DFT results

Crystal; Symmetry; Method; Result
Cd3Zn3SSe5; Cm, #8; Stillinger-Weber (force field); "cell volume 592.1 Å³; number of atoms in the cell 24"
HfTi2N; C2/m, #12; DFT (r2SCAN); "unit cell volume 241.4 Å³; number of atoms in the cell 16"
PbBr6; C2/m, #12; DFT (r2SCAN); "unit cell volume (14 atoms) 496.2 Å³; volume per atom 35.44 Å³"
BaSrSn2Zn2Sb4; Cm, #8; MACE-MPA-0 (machine-learned potential); "conventional cell volume 616.2 Å³; number of formula units Z 2; volume per atom 30.81 Å³"
IrTaO4; I41md; DFT (r2SCAN); volume of the unit cell (Z = 4) 272.4 Å³
barium calcium tungstate; R-3, #148; DFT (r2SCAN); "unit cell volume (hexagonal axes, 30 atoms) 445.2 Å³; volume per atom 14.84 Å³"
Zn3Cd2S4Se; P1; DFT-PBEsol; conventional cell volume (10 atoms) 218.3 Å³
Y2InSe; R-3m, #166; PET-MAD-S 1.6 (machine-learned potential); "cell volume V (hexagonal axes) 320.4 Å³; number of atoms in the cell 12; volume per atom 26.70 Å³"